Computed values

Compound; Space group; System; Functional; Theoretical Eg (direct) [eV]; observed
rutile SnO2; -; +1.5% shear, axes [001] and [110]; HSE06; 2.794; SnO2 (P42/mnm): band gap = 3.6 eV (n-type)
Ba2Cu2STeF2; P4mm; -; revTPSS; 1.363; -
Mo2S2SeTe; Cm; -; LDA; 1.293; -
AuSb3O6; P2/m; -; r²SCANh; 1.465; -